First-principles data

According to r²SCAN+rVV10 with HSE06 band edges, interstitial P in Sr3ScP3 (P21/c) (in the growth that favours it most) (remark: further charges may be stable) has a formation energy with Fermi level at valence band top (charge +5) of 0.71 eV, a formation energy with Fermi level at valence band top (charge +4) of 0.36 eV, a formation energy with Fermi level at valence band top (charge +3) of 0.42 eV, a formation energy with Fermi level at valence band top (charge +2) of 0.84 eV, a formation energy with Fermi level at valence band top (charge +1) of 1.23 eV and a formation energy with Fermi level at valence band top (charge -1) of 3.03 eV. According to r²SCAN with HSE06 band edges, the Li(Zn) defect in ordered Mg0.75Zn0.25S (P-43m, No. 215) (at the chemical potential limit most favorable to the defect) has a formation energy with Fermi level at valence band top (charge +1) of 1.11 eV, a formation energy with Fermi level at valence band top (charge 0) of 1.13 eV and a formation energy with Fermi level at valence band top (charge -1) of 2.20 eV. At the r²SCAN with HSE06 band edges level, N on Te's site in Pr2O2Te (I4/mmm) (in the growth that favours it most) shows a formation energy with Fermi level at valence band top (charge 0) of 2.60 eV and a formation energy with Fermi level at valence band top (charge -1) of 4.58 eV. According to r²SCAN with HSE06 band edges, the N(P) defect in zinc blende boron monophosphide (at the chemical potential limit most favorable to the defect) has a formation energy with Fermi level at valence band top (charge 0) of 3.09 eV and a formation energy with Fermi level at valence band top (charge -1) of 5.92 eV. At the r²SCAN with HSE06 band edges level, the Cl(O) defect in Sr3O(CO4) (I4/mcm, No. 140) (16l site at (0.12, 0.62, 0.33), under the defect's most favorable growth conditions) shows a formation energy with Fermi level at valence band top (charge 0) of 3.54 eV and a formation energy with Fermi level at valence band top (charge -1) of 8.09 eV. According to r²SCAN with HSE06 band edges, the Al(i) defect in Ba3AlF9 (Pnma, No. 62) (at the chemical potential limit most favorable to the defect) (remark: further charges may be stable) has a formation energy with Fermi level at valence band top (charge +3) of -14.46 eV, a formation energy with Fermi level at valence band top (charge +2) of -7.72 eV, a formation energy with Fermi level at valence band top (charge +1) of -1.77 eV, a formation energy with Fermi level at valence band top (charge 0) of 4.53 eV, a formation energy with Fermi level at valence band top (charge -1) of 11.69 eV and a formation energy with Fermi level at valence band top (charge -2) of 18.95 eV. According to r²SCAN with HSE06 band edges, the Pr(Sc) defect in thortveitite-type scandium pyrosilicate (at the chemical potential limit most favorable to the defect) has a formation energy with Fermi level at valence band top (charge +1) of -0.38 eV and a formation energy with Fermi level at valence band top (charge 0) of 0.69 eV. At the r²SCAN with HSE06 band edges level, Sn on Bi's site in Bi2(SeO3)3 (P21/c) (site 4e at 0.33 0.13 0.69, in the growth that favours it most) shows a formation energy with Fermi level at valence band top (charge 0) of 2.14 eV and a formation energy with Fermi level at valence band top (charge -1) of 4.18 eV. According to r²SCAN with HSE06 band edges, the H(i) defect in orthorhombic diantimony trioxide (Pccn, No. 56) (at the chemical potential limit most favorable to the defect) has a formation energy with Fermi level at valence band top (charge +1) of -0.81 eV and a formation energy with Fermi level at valence band top (charge -1) of 3.65 eV. At the r²SCAN with HSE06 band edges level, the Ag(Ga) defect in Ag2GaAlO4 (P-3m1, No. 164) (Δμ from equilibrium with the host's decomposition products) shows a formation energy with Fermi level at valence band top (charge 0) of 2.24 eV, a formation energy with Fermi level at valence band top (charge -1) of 4.03 eV and a formation energy with Fermi level at valence band top (charge -2) of 6.57 eV. According to r²SCAN with HSE06 band edges, the O(i) defect in trigonal yttrium oxide fluoride (at the chemical potential limit most favorable to the defect) has a formation energy with Fermi level at valence band top (charge +2) of 0.48 eV, a formation energy with Fermi level at valence band top (charge +1) of 1.51 eV, a formation energy with Fermi level at valence band top (charge 0) of 2.69 eV and a formation energy with Fermi level at valence band top (charge -1) of 5.24 eV. At the r²SCAN with HSE06 band edges level, the H(i) defect in orthorhombic calcium tin oxide (at the chemical potential limit most favorable to the defect) shows a formation energy with Fermi level at valence band top (charge +1) of -1.98 eV and a formation energy with Fermi level at valence band top (charge 0) of 2.19 eV. At the r²SCAN+rVV10 with HSE06 band edges level, the S(Sb) defect in stibnite (antimony(III) sulfide) (4c site (0.03, 0.25, 0.17), most favorable growth conditions for this defect) (remark: further charges may be stable) shows a formation energy with Fermi level at valence band top (charge +1) of 0.35 eV, a formation energy with Fermi level at valence band top (charge 0) of 0.99 eV and a formation energy with Fermi level at valence band top (charge -1) of 1.50 eV. According to r²SCAN with HSE06 band edges, the V(H) defect in K2HfH6 (P-62m, No. 189) (3g, (x, y, z) = (0.69, 0, 0.5), μi fixed by the compound's decomposition phases) has a formation energy with Fermi level at valence band top (charge +1) of -2.09 eV, a formation energy with Fermi level at valence band top (charge 0) of 0.72 eV and a formation energy with Fermi level at valence band top (charge -1) of 5.31 eV. At the r²SCAN with HSE06 band edges level, the V(Pt) defect in Na2PtH6 (Fm-3m, No. 225) (Δμ from equilibrium with the host's decomposition products) shows a formation energy with Fermi level at valence band top (charge +2) of -3.59 eV, a formation energy with Fermi level at valence band top (charge +1) of -0.18 eV, a formation energy with Fermi level at valence band top (charge 0) of 3.26 eV and a formation energy with Fermi level at valence band top (charge -2) of 13.45 eV. At the r²SCAN with HSE06 band edges level, the V(Th) defect in thorium oxide selenide (P4/nmm, No. 129) (at the chemical potential limit most favorable to the defect) (remark: further charges may be stable) shows a formation energy with Fermi level at valence band top (charge +2) of 3.46 eV, a formation energy with Fermi level at valence band top (charge 0) of 3.38 eV, a formation energy with Fermi level at valence band top (charge -2) of 4.53 eV and a formation energy with Fermi level at valence band top (charge -4) of 5.52 eV. According to r²SCAN with HSE06 band edges, the V(H) defect in NaBaPdH3 (P6_3/mmc, No. 194) (Δμ from equilibrium with the host's decomposition products) has a formation energy with Fermi level at valence band top (charge +3) of -0.23 eV, a formation energy with Fermi level at valence band top (charge +1) of -0.76 eV, a formation energy with Fermi level at valence band top (charge 0) of 0.57 eV and a formation energy with Fermi level at valence band top (charge -1) of 2.43 eV. According to r²SCAN with HSE06 band edges, the Cu(i) defect in Cu3AsS4 (I-42m, No. 121) (at the chemical potential limit most favorable to the defect) (remark: further charges may be stable) has a formation energy with Fermi level at valence band top (charge +1) of 1.25 eV. According to r²SCAN+rVV10 with HSE06 band edges, the H(i) defect in t-barium tin tetrafluoride (at the chemical potential limit most favorable to the defect) has a formation energy with Fermi level at valence band top (charge +1) of -0.92 eV, a formation energy with Fermi level at valence band top (charge 0) of 2.67 eV and a formation energy with Fermi level at valence band top (charge -1) of 4.41 eV. According to r²SCAN with HSE06 band edges, Cu on Hg's site in Cu2HgSnS4 (I-42m) (in the growth that favours it most) has a formation energy with Fermi level at valence band top (charge 0) of 0.68 eV and a formation energy with Fermi level at valence band top (charge -1) of 0.71 eV. According to r²SCAN with HSE06 band edges, the Sr(Ti) defect in Sr2TiO(PO4)2 (Cc, No. 9) (at the chemical potential limit most favorable to the defect) has a formation energy with Fermi level at valence band top (charge +3) of 2.18 eV, a formation energy with Fermi level at valence band top (charge -1) of 6.24 eV and a formation energy with Fermi level at valence band top (charge -2) of 7.66 eV. According to r²SCAN with HSE06 band edges, the Er(Na) defect in Na5Nd4Si4O16F (I-4, No. 82) (Wyckoff position 8g (0.09, 0.39, 0.48), chemical potential limit giving the lowest defect formation energy) has a formation energy with Fermi level at valence band top (charge +2) of -7.21 eV and a formation energy with Fermi level at valence band top (charge 0) of 3.88 eV. According to r²SCAN with HSE06 band edges, the F(i) defect in Ba2CaF6 (Immm, No. 71) (at the chemical potential limit most favorable to the defect) has a formation energy with Fermi level at valence band top (charge +1) of 0.46 eV and a formation energy with Fermi level at valence band top (charge -1) of 2.89 eV. According to r²SCAN with HSE06 band edges, the Zn(Cu) defect in CuMg2GaSe4 (I-42m, No. 121) (at the chemical potential limit most favorable to the defect) (remark: further charges may be stable) has a formation energy with Fermi level at valence band top (charge +1) of -0.97 eV and a formation energy with Fermi level at valence band top (charge -1) of 3.81 eV. At the r²SCAN+rVV10 with HSE06 band edges level, the V(Se) defect in Ag2CdSiTeSe3 (Cm, No. 8) (under growth conditions most conducive to the defect, on the 2a site at (0.85, 0, 0.7)) shows a formation energy with Fermi level at valence band top (charge +2) of 1.37 eV, a formation energy with Fermi level at valence band top (charge +1) of 1.91 eV, a formation energy with Fermi level at valence band top (charge 0) of 1.30 eV, a formation energy with Fermi level at valence band top (charge -1) of 2.32 eV, a formation energy with Fermi level at valence band top (charge -2) of 3.74 eV and a formation energy with Fermi level at valence band top (charge -3) of 5.46 eV. According to r²SCAN with HSE06 band edges, the Mg(Ca) defect in Ca2Mg(PO4)2·2H2O (P-1, No. 2) (at the chemical potential limit most favorable to the defect) (remark: further charges may be stable) has a formation energy with Fermi level at valence band top (charge +1) of -0.77 eV, a formation energy with Fermi level at valence band top (charge 0) of 0.54 eV, a formation energy with Fermi level at valence band top (charge -1) of 7.87 eV and a formation energy with Fermi level at valence band top (charge -2) of 15.18 eV. At the r²SCAN with HSE06 band edges level, the Al(Si) defect in La3AgSiSe7 (P6_3, No. 173) (at the chemical potential limit most favorable to the defect) (remark: further charges may be stable) shows a formation energy with Fermi level at valence band top (charge +1) of 0.70 eV, a formation energy with Fermi level at valence band top (charge 0) of 0.60 eV and a formation energy with Fermi level at valence band top (charge -1) of 0.82 eV. According to r²SCAN+rVV10 with HSE06 band edges, Y vacancy in CaYCuTeSe2 (Cmcm) (in the growth that favours it most) (remark: further charges may be stable) has a formation energy with Fermi level at valence band top (charge +1) of 3.39 eV and a formation energy with Fermi level at valence band top (charge -3) of 3.87 eV. According to r²SCAN with HSE06 band edges, Ga on Pr's site in Pr4Ga2O9 (P21/c) (site 4e at 0.17 0.62 0.57, in the growth that favours it most) has a formation energy with Fermi level at valence band top (charge +2) of -0.24 eV, a formation energy with Fermi level at valence band top (charge 0) of 1.97 eV, a formation energy with Fermi level at valence band top (charge -1) of 6.45 eV and a formation energy with Fermi level at valence band top (charge -2) of 10.36 eV. According to r²SCAN with HSE06 band edges, the Li(Ca) defect in orthorhombic dicalcium stannide (4c site (0.16, 0.25, 0.57), most favorable growth conditions for this defect) has a formation energy with Fermi level at valence band top (charge 0) of 0.23 eV and a formation energy with Fermi level at valence band top (charge -1) of 0.24 eV. At the r²SCAN with HSE06 band edges level, the Zr(Sc) defect in ordered Sc2Se0.5S2.5 (C2/m, No. 12) (4i site at (0.18, 0, 0.12), under the growth conditions most favorable for the defect) (remark: Its formation energy is below zero at every Fermi level, so either the crystal takes up this defect in bulk, or a competing phase that would limit it isn't listed) shows a formation energy with Fermi level at valence band top (charge +1) of -1.72 eV and a formation energy with Fermi level at valence band top (charge 0) of -0.74 eV. At the r²SCAN with HSE06 band edges level, a Dy-on-In substitution in ordered In0.25Ga0.75N (Cm, monoclinic) (host decomposition products as atomic reservoirs) shows a formation energy with Fermi level at valence band top (charge 0) of 1.19 eV.